Zr2Pd9Sn [#123] / DFT-r2SCAN / g(EF) 0.17 per eV per atom
Sc6NS5 [#12] / DFT-r2SCAN / computed energy band gap 0.00 eV
ZnCoTeO6 [#163], for T = 600 K / r2SCAN+U / median phonon mean free path for heat conduction 12 nm / median heat-carrier speed 3.2 km/s / thermal-conductivity-weighted median phonon lifetime 3.1 ps
L12 CrPd3 / WC (remark: not the ground state) / magnetization M 0.69 μ_B/atom
NiCl2F2 [#127] / r2SCAN+U+rVV10 / electron mass m* in the basal (ab) plane 0.66 m₀ / me*[001] 9.4 m₀
orthorhombic antiperovskite Ca3GeO [#62], for T = 300 K / DFT-r2SCAN / lattice contribution to the thermal conductivity 2.9 W m⁻¹ K⁻¹ / κ_lat without phonon-isotope scattering 2.9 W m⁻¹ K⁻¹ / lattice thermal conductivity κL for 100 nm grains 2.6 W m⁻¹ K⁻¹ / lattice component of thermal diffusivity 1.6 mm²/s / isochoric heat capacity per unit volume 1.81 MJ/(m³ K) / heat-capacity-weighted mean anharmonic linewidth relative to frequency (%) 2.3
Ca4Tl3Sn [#123] / DFT-r2SCAN / Ca 3d projected DOS at the Fermi level (states/eV per Ca atom) 0.28 / Tl 6s projected DOS at the Fermi level (states/eV per Tl atom) 0.054 / Tl 6p projected DOS at the Fermi level (states/eV per Tl atom) 0.51 / Sn 5s projected DOS at the Fermi level (states/eV per Sn atom) 0.051 / Sn 5p projected DOS at the Fermi level (states/eV per Sn atom) 0.51
CeGdS3 [#62] / DFT-r2SCAN / ΔEf -2.40 eV atom⁻¹
YCu6Ga4 [P-6m2] / DFT-r2SCAN / Y 4d projected DOS at the Fermi level (states/eV per Y atom) 0.79 / Cu 3d projected DOS at the Fermi level (states/eV per Cu atom) 0.10 / Ga 4s projected DOS at the Fermi level (states/eV per Ga atom) 0.046 / Ga 4p projected DOS at the Fermi level (states/eV per Ga atom) 0.37
Mg2InSn3 [#65] / DFT-r2SCAN / unscreened Drude plasma frequency ħω_p 8.12 eV / unscreened plasma energy (minimum over polarisation directions) 7.35 eV / lowest plasmon energy 12.67 eV / −ε1/ε2 at 633 nm 1.5 / solar absorptance αs (opaque) 17 % / T_vis of a 10 nm film 17 %
V5W5Si6 [#38] / DFT-r2SCAN (remark: metallic, and in good metals electrons carry most of the heat) / B/G ratio 1.71 / longitudinal acoustic velocity 6.53 km/s / shear wave velocity 3.74 km/s / Debye-averaged speed of sound 4.16 km/s / characteristic Debye temperature Θ 521 K / minimal lattice thermal conductivity (k_min) 1.4 W m⁻¹ K⁻¹
HfTiMoAu [#99] / MACE-MPA-0 (machine-learned potential) / second-order elastic constant C44 50.21 GPa / Poisson's ratio (Hill) 0.327 / longitudinal sound speed in the polycrystalline material 4.230 km/s / polycrystalline transverse sound velocity 2.147 km/s / Debye temperature (elastic) 275.6 K
ordered Sc0.25Ga0.75N [#215] / DFT-HSE06 / median optical transition energy 8.033 eV / excess enthalpy over a mechanical mixture of F-43m ScN and F-43m GaN 64.63 meV atom⁻¹
a-Se-Ge-S (33 at.% Ge and 30 at.% S, balance Se) / r2SCAN+rVV10 (remark: a learned potential made the glass; this method failed its lab check; its conductivities tend to be low) / Allen-Feldman thermal conductivity at 100 K 0.140 W m⁻¹ K⁻¹ / Allen-Feldman thermal conductivity at 150 K 0.153 W m⁻¹ K⁻¹ / Allen-Feldman thermal conductivity at 200 K 0.159 W m⁻¹ K⁻¹ / Allen-Feldman thermal conductivity at 250 K 0.163 W m⁻¹ K⁻¹ / Allen-Feldman thermal conductivity at 400 K 0.167 W m⁻¹ K⁻¹ / Allen-Feldman thermal conductivity at 500 K 0.168 W m⁻¹ K⁻¹
ordered In0.5Ga0.25Al0.25P [#156], at 2 gigapascals / DFT-PBEsol / softest optical mode frequency at q = 0 (negative if unstable) 44.24 1/cm
Sc5Si2Te [#69], Te-site I, substitution level 1/4 / DFT-r2SCAN / energy of substitution 1.51 eV
HgInPTe [#160] / SOGGA / second-order elastic constant C33 101.3 GPa / second-order elastic constant C44 15.81 GPa / Poisson's ratio (Hill) 0.338 / longitudinal sound speed in the polycrystalline material 3.450 km/s / polycrystalline transverse sound velocity 1.706 km/s / Debye temperature (elastic) 185.3 K
La8FeSn2 [#12] / DFT-r2SCAN / average Bader volume per La atom 29.3 Å³ / average Bader volume per Fe atom 26.2 Å³ / average Bader volume per Sn atom 41.5 Å³
amorphous Co-B-Fe alloy (26 at.% B and 25 at.% Fe, balance Co) / DFT-r2SCAN (remark: a learned potential made the glass) / harmonic specific heat at 100 K 0.223 kJ/(kg K) / harmonic specific heat at 150 K 0.326 kJ/(kg K) / harmonic specific heat at 200 K 0.391 kJ/(kg K) / harmonic specific heat at 250 K 0.433 kJ/(kg K) / harmonic specific heat at 300 K 0.461 kJ/(kg K) / harmonic specific heat at 400 K 0.494 kJ/(kg K)
Sr2Pd3SnAs4 [#115] / DFT-r2SCAN / spectral reflectance R(λ) at 450 nm 40 % / spectral reflectance R(λ) at 550 nm 40 % / spectral reflectance R(λ) at 633 nm 46 % / spectral reflectance R(λ) at 650 nm 46 %
Ge2SeS [Pmc21], at 300 K / r2SCAN+rVV10 / frequency below which phonons contribute 50% of κL 50 1/cm / frequency below which phonons contribute 90% of κL 105 1/cm
I-4 Cu2ZnSnS4(001) on R-3 BaSnF6(10-10) / r2SCAN+rVV10 with HSE06 band edges / VBO (Cu2ZnSnS4 relative to BaSnF6) 6.29 eV / CBO (Cu2ZnSnS4 relative to BaSnF6) -0.14 eV
LaScZn3 [#63] / DFT-r2SCAN / principal component of the electric field gradient at the lanthanum site 13.0 ×10²¹ V/m² / La quadrupolar asymmetry parameter ηQ 0.06 / La quadrupolar coupling magnitude 64.6 MHz / highest-frequency La NQR line 13.8 MHz / principal component of the electric field gradient at the scandium site 1.21 ×10²¹ V/m² / Sc quadrupolar asymmetry parameter ηQ 0.42
amorphous tin gallium silicon zinc oxide (Ga/(Sn+Ga+Si+Zn) = 0.27, Si/(Sn+Ga+Si+Zn) = 0.12, Zn/(Sn+Ga+Si+Zn) = 0.1) / r2SCAN+rVV10 (remark: a learned potential made the glass; this method failed its lab check; its conductivities tend to be low) / Allen–Feldman (AF) thermal conductivity at T = 300 K 0.776 W m⁻¹ K⁻¹ / thermal diffusivity α at 300 K 0.318 mm²/s
(111)-oriented V3Sn surface [#223], terminated by 3 V, with Sn beneath and, on the other side, Sn-terminated, with 3 V beneath / DFT-r2SCAN / surface energy averaged over both terminations 2.17 J/m² / average of the principal surface stresses (mean of both faces, tension positive) 1.2 N/m
(010)-oriented CaFeOSe surface [#36], Ca-terminated, with Se beneath / DFT-r2SCAN / energy of filled surface states above the top of the valence band 0.29 eV / scalar surface stress ½ Tr f (positive if tensile) 0.2 N/m
AgAuHF6 [#1] / DFT-r2SCAN / energy above hull (E_hull) 35 meV atom⁻¹ / cohesive energy of the solid 2.86 eV atom⁻¹ / theoretical density 5.56 g/cc / ΔEf with SOC -1.326 eV atom⁻¹
BaLa2TiN4 [#63] / r2SCAN + SOC (remark: The undoped crystal's own electrons and holes change the coefficient by 10 μV/K or more up to 10¹⁸ per cm³ at 900 K, and the second set's often at heavier doping and lower temperature too. Those values hang on the gap, and on giving electrons and holes the same relaxation time. r2SCAN usually makes a gap too narrow. HSE06 gives these bands a gap of 1.95 eV) / relaxation-time-normalized electrical conductivity of the undoped crystal parallel to the a axis at 900 K 0.0062 ×10¹⁸ per Ω m s / b-axis electrical conductivity per relaxation time σ/τ of the undoped material at 900 K 0.0039 ×10¹⁸ per Ω m s / conductivity-to-relaxation-time ratio (undoped, c direction, 900 K) 0.0040 ×10¹⁸ per Ω m s
LiBO2 (lithium metaborate) [#122], B-site Ge, at the allowed chemical potentials that minimize its formation energy / r2SCAN with HSE06 band edges (remark: further charges may be stable) / formation energy (charge +1, Fermi level at VBM) -2.06 eV / formation energy (charge 0, Fermi level at VBM) 3.95 eV / formation energy (charge -1, Fermi level at VBM) 9.83 eV / formation energy (charge -2, Fermi level at VBM) 18.38 eV / formation energy (charge -3, Fermi level at VBM) 27.23 eV
(001)-oriented tetragonal strontium tungsten oxide surface, terminated by 2 O, with SrW beneath, from the bulk band edges / DFT-HSE06 / VBM depth below vacuum 8.37 eV
Ta4NiP [P4/mcc] / DFT-r2SCAN / ρ(300 K) 58.0 uOhm cm
Tl2MnNp2Se6 [#12] / r2SCAN+rVV10 / energy offset ΔE to the next same-spin valence band 0.06 eV